Computed values

DFT-r2SCAN gives SrCd in Pm-3m a unit-cell volume (2 atoms) of 65.68 Å³.

DFT-PBE gives CdZnTe2 in P3m1 a unit-cell volume (4 atoms) of 130.1 Å³ and a volume per atom of 32.53 Å³.

MACE-MPA-0 (machine-learned potential) gives tetragonal TaSbO5 in No. 107 a unit-cell volume (Z = 2) of 265.6 Å³.

DFT (LDA) predicts that cubic AgSc3N in No. 221 has a unit-cell volume of 81.05 Å³, a number of formula units Z of 1 and a volume per atom of 16.21 Å³.

DFT-PBE predicts that marcasite-type FeSe2 in Pnnm (remark: doubtful) has a unit-cell volume of 99.75 Å³ and a number of atoms in the cell of 6.

DFT-HSE06 predicts that trigonal Nb3TiC2P2 in No. 156 has a unit-cell volume of 104.9 Å³ and a number of formula units Z of 1.

MACE-MPA-0 (machine-learned potential) predicts that rhombohedral SnZr2Hf2O10 in No. 166 has a unit-cell volume (hexagonal axes) of 502.0 Å³ and a number of atoms in the cell of 45.

DFT-r2SCAN gives hexagonal Ru2FeRe3B6 in No. 187 a unit-cell volume (Z = 1) of 123.0 Å³ and a volume per atom of 10.25 Å³.

r²SCAN+rVV10 predicts that Pb4SeS3 in R-3m has a unit-cell volume (hexagonal axes) of 645.4 Å³ and a number of atoms in the cell of 24.

DFT-r2SCAN predicts that trigonal AlBe2CuO4 in No. 164 has a unit-cell volume of 66.32 Å³, a number of atoms in the cell of 8 and a volume per atom of 8.290 Å³.

DFT-HSE06 gives rhombohedral AgGdS2 in No. 166 a unit-cell volume (hexagonal axes) of 262.9 Å³ and a number of atoms in the cell of 12.

DFT-r2SCAN gives orthorhombic InY2N in No. 63 a unit-cell volume of 328.2 Å³ and a number of atoms in the cell of 16.

DFT-r2SCAN gives Mg7Sb in P-6m2 a unit-cell volume (8 atoms) of 180.6 Å³ and a volume per atom of 22.58 Å³.

DFT-PBEsol predicts that monoclinic Ag3Br3Cl2 in No. 8 has a unit-cell volume (16 atoms) of 407.9 Å³.

DFT-PBEsol predicts that trigonal ordered BeHg0.5Zn1.5O3 in No. 156 has a unit-cell volume of 128.1 Å³ and a number of atoms in the cell of 12.

PET-MAD-S 1.6 (machine-learned potential) gives tetragonal PbGeSi14 in No. 111 a unit-cell volume (Z = 1) of 341.4 Å³ and a volume per atom of 21.34 Å³.

DFT-PBEsol gives MoRh2Cu in I4/mmm a unit-cell volume of 107.3 Å³ and a number of atoms in the cell of 8.

DFT-r2SCAN predicts that tetragonal HgScLa in No. 129 has a unit-cell volume (6 atoms) of 171.0 Å³.

DFT-r2SCAN predicts that FeU2Se5 in C2/c has a unit-cell volume (Z = 4) of 753.0 Å³.

DFT-r2SCAN predicts that CdGa2S4 in P-3m1 has a unit-cell volume (7 atoms) of 155.5 Å³ and a volume per atom of 22.22 Å³.

DFT-PBEsol gives tetragonal CdLi2SiTe4 in No. 121 a unit-cell volume (16 atoms) of 473.9 Å³.

DFT-r2SCAN predicts that Y8MgAg2 in C2/m has a unit-cell volume of 638.7 Å³ and a number of atoms in the cell of 22.

DFT-HSE06 predicts that tetragonal PdB in No. 129 has a unit-cell volume of 44.13 Å³ and a number of atoms in the cell of 4.

PBE0 predicts that Ti2AlC MAX phase in P63/mmc has a unit-cell volume of 109.5 Å³ and a number of atoms in the cell of 8.

DFT-PBEsol gives CuPtO3 in R-3 a unit-cell volume (hexagonal axes) of 318.2 Å³ and a number of atoms in the cell of 30.

DFT-r2SCAN gives B2 MnNi in Pm-3m a unit-cell volume (2 atoms) of 24.90 Å³.

DFT-PBEsol predicts that Mn3NbZn8 in P3m1 has a unit-cell volume (12 atoms) of 163.4 Å³ and a volume per atom of 13.61 Å³.

MACE-MPA-0 (machine-learned potential) predicts that orthorhombic Ge2N2O in No. 36 has a unit-cell volume of 283.1 Å³ and a number of atoms in the cell of 20.

DFT-r2SCAN gives monoclinic Pd10VTi in No. 12 a unit-cell volume of 355.5 Å³ and a number of atoms in the cell of 24.

DFT-r2SCAN gives hexagonal Re3WZr2 in No. 194 a unit-cell volume of 212.3 Å³ and a number of atoms in the cell of 12.

DFT-PBEsol gives Rb2Na2SeTe in P4mm a unit-cell volume (6 atoms) of 200.0 Å³.

DFT-r2SCAN gives tetragonal PuSe2 in No. 129 a unit-cell volume of 142.7 Å³ and a number of formula units Z of 2.